DFT results

crystal; space group; method; electronic density of states near the Fermi level (within about 0.2 eV) [states/eV per atom]
Cd5Ag; P4/mmm; HSE06; 0.320